## Li3Ba2NbP4 (P-3m1)
HSE06 results
unit cell volume (20 atoms): 484.4 Å³

## rhombohedral La3AmZr4O14 (R-3m)
r²SCAN results
unit cell volume (hexagonal axes, 66 atoms): 938.5 Å³

## orthorhombic Pb6CdHgSe2Te6 (Imm2)
GGA-PBEsol results
unit cell volume: 1013 Å³
number of formula units Z: 2

## Sc6BiAs2Se3 (C2/m)
BEEF-vdW results
unit cell volume: 527.5 Å³
number of atoms in the cell: 24
volume per atom: 21.98 Å³